First-principles data

Compound, Symmetry, Method, 1/ε∞ − 1/ε_0 entering the cooling rate
BaSrNb2O7, "Cmc2_1, orthorhombic", r2SCAN, 0.2067